DFT results

BaMg2AgAl (space group I4mm) by vdW-DF (remark: doubtful: it relaxed to a cell whose proportions differ from the given one's by over 8%) → unit cell volume (Z = 2) 283.7 Å³
CuMg2Pt3 (space group Cmmm) by DFT-r2SCAN → unit cell volume 176.4 Å³, number of atoms in the cell 12
YHBr2 (space group P63/mmc) by DFT-PBE → unit cell volume (8 atoms) 205.7 Å³
Mg4NiPb (space group P4/nbm) by DFT-r2SCAN → unit cell volume 247.1 Å³, number of formula units Z 2, volume per atom 20.59 Å³